SevenNet-l3i5+D3(BJ) (machine-learned potential) run on Sr2ScBiO6 (space group No. 15) finished: volume of the conventional unit cell (40 atoms) = 562.1 Å³, volume per atom = 14.05 Å³
DFT (PBE) run on cubic perovskite potassium trifluorozincate finished: volume of the conventional unit cell = 70.59 Å³, number of formula units Z = 1, volume per atom = 14.12 Å³
SevenNet-l3i5 (machine-learned potential) run on Cu2SiS3 (space group No. 43) finished: volume of the conventional unit cell (96 atoms) = 1704 Å³
HSE06 hybrid DFT run on Ge4SPoTe2 (space group No. 42) finished: volume of the conventional unit cell = 860.5 Å³, number of formula units Z = 4